Calculations on Cu2ZnSiTeS3(010) (space group No. 8) (S termination above Cu, from the bulk band edges) with HSE06 hybrid DFT yield a surface ionization potential (IP) of 5.89 eV.
With r2SCAN meta-GGA, we obtain for TlCu2TaS4(010) (space group No. 40) a surface ionization potential (IP) of 5.23 eV.
Calculations on the (001) surface of KTb2CuS4 (space group Cmcm) (ending in half a plane of KCuS over S, from the bulk band edges) with r2SCAN meta-GGA (remark: 4f levels left out) yield a surface ionization potential (IP) of 4.67 eV.
With r2SCAN+rVV10, we obtain for RuOsTe4(001) (space group No. 19) a surface ionization potential (IP) of 4.74 eV.